Calculated properties

Q: What does r²SCAN give for HfS8Zr3 [C222]?
A: The cell volume (24 atoms) is 573.5 Å³.

Q: What does GGA-PBEsol give for zirconium germanate [I-4m2]?
A: The cell volume (Z = 2) is 148.9 Å³.

Task: estimate the GGA-PBE result for Pd3Sb2Sn7 [P-3m1].
Answer: cell volume 303.2 Å³ and number of formula units Z 1

Q: What does MS1 give for silver hydrogen fluoride [P63/mmc]?
A: The cell volume (Z = 2) is 116.4 Å³.

Task: estimate the MACE-MPA-0+D3(BJ) (machine-learned potential) result for MgO4SnZn [Imma].
Answer: cell volume (Z = 4) 327.5 Å³

Task: estimate the r²SCAN result for Nb2Ru5Ti3 [P4/mmm].
Answer: cell volume (Z = 1) 149.2 Å³ and volume per atom 14.92 Å³

Task: estimate the r²SCAN result for MgS2Zr [P3m1].
Answer: cell volume (12 atoms) 211.4 Å³ and volume per atom 17.62 Å³

Q: What does GGA-PBEsol give for CaGeO3 perovskite [Pnma]?
A: The cell volume (Z = 4) is 208.0 Å³.

Q: What does r²SCAN give for Gd2Ir3Os [R-3m]?
A: The cell volume (hexagonal axes) is 326.0 Å³ and the number of formula units Z is 3.

Task: estimate the r²SCAN result for Cu2PtZn3Zr3 [P-62m] (remark: doubtful: it relaxed to a cell whose proportions differ from the given one's by over 8%).
Answer: cell volume (Z = 1) 149.4 Å³

Task: estimate the PBE+D3(BJ) result for CsK2Na [P4/mmm].
Answer: cell volume (4 atoms) 275.4 Å³ and volume per atom 68.84 Å³

Task: estimate the r2SCAN+SOC result for BaLi2Y [P4/mmm].
Answer: cell volume 132.9 Å³ and number of atoms in the cell 4